DFT results

formula & space group & theory & net magnetic moment μ [μB per atom] \\
\hline
FeBr4 & I-42m & DFT-LDA & 0.80 \\
AgCuHgSnS$_{4}$ & I$\bar{4}$ & r2SCAN+rVV10 & 0.00 \\
Ru2PdPt3 & P4/mmm & r2SCAN meta-GGA & 0.28 \\
GdPSe$_{3}$S & P$\bar{1}$ & r2SCAN+rVV10 & 0.00 \\